## molybdenum oxydibromide (#71)
constrained RPA (on r2SCAN's bands without spin) results
Hund's coupling J in the frontier d bands by constrained RPA: 0.25 eV
ratio of the cost of moving an electron between two ions to its orbitals' spread by hopping: 0.96
ratio U/W of the frontier d bands by constrained RPA: 0.44
repulsion U in the frontier d bands by constrained RPA: 2.8 eV